First-principles data

## cubic ThUOs4 in F-43m
r2SCAN results
E_form: -0.17 eV/atom

## cubic CsPbF3
r2SCAN results
density: 5.84 g/cm3
formation energy with respect to competing phases: 12 meV/atom
E_coh: 3.92 eV/atom
expt.: density = 6 g/cm³

## cubic Rb2S
r2SCAN results
electron band mass: 0.36 mₑ

## hexagonal ZrCo3Ni2 in P6/mmm
PBE results
mean atomic volume: 12.9 Å^3/atom